- Al3Zn2Nb in P4/mmm: r2SCAN+SOC volume of the conventional unit cell 95.00 Å³, number of atoms in the cell 6